| Crystal | Symmetry | System | experiment | Method | Remark | Result |
|---|---|---|---|---|---|---|
| MnNiRhGe | I-4m2 | - | - | r²SCAN | - | calculated density 9.28 g cm⁻³ |
| TiV47Ga15BC16 | Pmm2 | non-spin-polarized | - | r²SCAN | - | calculated density 6.44 g cm⁻³; atomization energy per atom 5.43 eV atom⁻¹; density of states at the Fermi level 0.548 per eV per atom |
| tetragonal BaC2 | I4/mmm | - | density 3.895 g/cm³ (tetragonal, X-ray) | r²SCAN | elastically unstable | calculated density 3.86 g cm⁻³ |
| CsLi2N | P1 | - | - | PBEsol | - | calculated density 3.269 g cm⁻³; mean NN distance 2.209 Å; a-axis length 3.826 Å; cell length b 3.826 Å; cell parameter along the c axis 5.586 Å; first-shell ⟨d⟩ at the Li site 1.901 Å |